Calculations on Zn₈Ni₄Sr in No. 139 with r2SCAN yield a field gradient Vzz (Sr) of 5.74 ×10²¹ V/m², a field gradient's asymmetry (Sr) of 0.00, a quadrupole coupling size (Sr) of 42.3 MHz, a highest NQR line (Sr) of 7.05 MHz, a field gradient Vzz (Ni) of -3.54 ×10²¹ V/m² and a field gradient's asymmetry (Ni) of 0.12.
Calculations on PdAgF₄ in No. 140 with r2SCAN yield a field gradient Vzz (Ag) of -1.81 ×10²¹ V/m², a field gradient's asymmetry (Ag) of 0.00, a field gradient Vzz (F) of 15.6 ×10²¹ V/m² and a field gradient's asymmetry (F) of 0.05.
Calculations on NiMgNaAtO₆ in No. 149 with r2SCAN+U yield a field gradient Vzz (Na) of -0.079 ×10²¹ V/m², a field gradient's asymmetry (Na) of 0.01, a quadrupole coupling size (Na) of 0.200 MHz, a highest NQR line (Na) of 0.100 MHz, a field gradient Vzz (Mg) of 1.12 ×10²¹ V/m² and a field gradient's asymmetry (Mg) of 0.00.
Calculations on rubidium hexafluorohafnate(IV) in No. 164 with r2SCAN yield a field gradient Vzz (Rb) of -1.43 ×10²¹ V/m², a field gradient's asymmetry (Rb) of 0.00, a quadrupole coupling size (Rb) of 4.61 MHz, a highest NQR line (Rb) of 2.31 MHz, a field gradient Vzz (Hf) of 10.7 ×10²¹ V/m² and a field gradient's asymmetry (Hf) of 0.00.
With r2SCAN, we obtain for AlAc₂N₃ in No. 64 a field gradient Vzz (Al) of 0.43 ×10²¹ V/m², a field gradient's asymmetry (Al) of 0.08, a quadrupole coupling size (Al) of 1.53 MHz and a highest NQR line (Al) of 0.458 MHz.
With r2SCAN, we obtain for Y2Pt4CuP3 in P-4m2 a field gradient Vzz (Y) of -1.33 ×10²¹ V/m², a field gradient's asymmetry (Y) of 0.97, a field gradient Vzz (Cu) of 0.80 ×10²¹ V/m², a field gradient's asymmetry (Cu) of 0.00, a quadrupole coupling size (Cu) of 4.23 MHz and a highest NQR line (Cu) of 2.12 MHz.
Calculations on Ba₃SeF₃ in No. 148 with r2SCAN+rVV10 yield a field gradient Vzz (Ba) of 4.97 ×10²¹ V/m², a field gradient's asymmetry (Ba) of 0.52, a quadrupole coupling size (Ba) of 28.3 MHz, a highest NQR line (Ba) of 14.8 MHz, a field gradient Vzz (Se) of 2.00 ×10²¹ V/m² and a field gradient's asymmetry (Se) of 0.00.
With r2SCAN, we obtain for SnRhAgS₄ in No. 74 a field gradient Vzz (Ag) of 4.02 ×10²¹ V/m², a field gradient's asymmetry (Ag) of 0.64, a field gradient Vzz (Rh) of 1.54 ×10²¹ V/m², a field gradient's asymmetry (Rh) of 0.52, a field gradient Vzz (Sn) of -7.32 ×10²¹ V/m² and a field gradient's asymmetry (Sn) of 0.37.
Calculations on FeMgSc₄ in No. 216 with r2SCAN yield a field gradient Vzz (Mg) of -0.63 ×10²¹ V/m², a field gradient's asymmetry (Mg) of 0.00, a quadrupole coupling size (Mg) of 3.06 MHz, a highest NQR line (Mg) of 0.917 MHz, a field gradient Vzz (Fe) of 1.70 ×10²¹ V/m² and a field gradient's asymmetry (Fe) of 0.00.
Calculations on Au₂CuPt in No. 99 with r2SCAN yield a field gradient Vzz (Cu) of -0.13 ×10²¹ V/m², a field gradient's asymmetry (Cu) of 0.00, a quadrupole coupling size (Cu) of 0.710 MHz and a highest NQR line (Cu) of 0.355 MHz.
With r2SCAN+U+rVV10, we obtain for InVI4 in C2/m a field gradient Vzz (In) of -2.29 ×10²¹ V/m², a field gradient's asymmetry (In) of 0.42, a quadrupole coupling size (In) of 42.7 MHz, a highest NQR line (In) of 7.01 MHz, a field gradient Vzz (V) of 0.46 ×10²¹ V/m² and a field gradient's asymmetry (V) of 0.04.
Calculations on Sc₆SbSe₂S₃ in No. 12 with r2SCAN yield a field gradient Vzz (Sb) of 3.43 ×10²¹ V/m², a field gradient's asymmetry (Sb) of 0.20, a quadrupole coupling size (Sb) of 45.0 MHz, a highest NQR line (Sb) of 13.4 MHz, a field gradient Vzz (Se) of 3.68 ×10²¹ V/m² and a field gradient's asymmetry (Se) of 0.17.
Calculations on InYBa in No. 129 with r2SCAN yield a field gradient Vzz (In) of 9.00 ×10²¹ V/m², a field gradient's asymmetry (In) of 0.00, a quadrupole coupling size (In) of 168 MHz and a highest NQR line (In) of 28.0 MHz.
Calculations on CrInSe₃ in No. 62 with r2SCAN+rVV10 yield a field gradient Vzz (In) of -2.13 ×10²¹ V/m², a field gradient's asymmetry (In) of 0.13, a quadrupole coupling size (In) of 39.7 MHz, a highest NQR line (In) of 6.61 MHz, a field gradient Vzz (Cr) of 0.67 ×10²¹ V/m² and a field gradient's asymmetry (Cr) of 0.32.
Calculations on Cd₂ULaSb₂O₂ in No. 99 with r2SCAN yield a field gradient Vzz (La) of 12.0 ×10²¹ V/m², a field gradient's asymmetry (La) of 0.00, a quadrupole coupling size (La) of 59.9 MHz, a highest NQR line (La) of 12.8 MHz, a field gradient Vzz (Cd) of -2.12 ×10²¹ V/m² and a field gradient's asymmetry (Cd) of 0.68.
With r2SCAN, we obtain for Ga₃CuNi₆ in No. 11 a field gradient Vzz (Cu) of 1.60 ×10²¹ V/m², a field gradient's asymmetry (Cu) of 0.01, a quadrupole coupling size (Cu) of 8.52 MHz and a highest NQR line (Cu) of 4.26 MHz.